hexagonal In3Sc5Ca in P63/mcm, hexagonal by r²SCAN => spin wave (SW) bandwidth WSW 251 meV